First-principles data

## Li4Ba2Ca2Sb3As (Cm)
HSE06 results
conventional cell volume: 643.0 Å³
number of formula units Z: 2
volume per atom: 26.79 Å³

## CrSi3 (Pnma)
r2SCAN results
conventional cell volume: 207.5 Å³
number of formula units Z: 4
volume per atom: 12.97 Å³

## KHS (potassium hydrosulfide) (Cmcm)
HSE06 results
conventional cell volume (12 atoms): 279.5 Å³

## RbLiPtF6 (P-31m)
PBEsol results
conventional cell volume (18 atoms): 279.6 Å³

## Sc₆Sb₅S (C2/m)
r2SCAN results
conventional cell volume: 579.1 Å³
number of formula units Z: 2

## intermetallic Ag₉Au₁₇Bi (Imm2)
PBEsol results
conventional cell volume: 932.6 Å³
number of atoms in the cell: 54
volume per atom: 17.27 Å³

## potassium mercury tin telluride (K₂HgSnTe₄) (I-42m)
PBEsol results
conventional cell volume (16 atoms): 530.4 Å³

## LaCoO₃ (lanthanum cobaltite) (Imma)
HSE06 results
conventional cell volume: 217.6 Å³
number of atoms in the cell: 20
volume per atom: 10.88 Å³

## nickel zirconium silicide (Ni₂ZrSi) (Cmcm)
r2SCAN results
conventional cell volume (16 atoms): 218.4 Å³

## zirconium tantalum titanium silicide (ZrTaTi₂Si₄) (Pmm2)
PBEsol results
conventional cell volume: 123.8 Å³
number of atoms in the cell: 8
volume per atom: 15.48 Å³

## In₂PSb (R3m)
PBE results
conventional cell volume (hexagonal axes): 378.9 Å³
number of formula units Z: 3
volume per atom: 31.57 Å³

## TaLaN₂O (Fmmm)
PBEsol results
conventional cell volume: 516.9 Å³
number of atoms in the cell: 40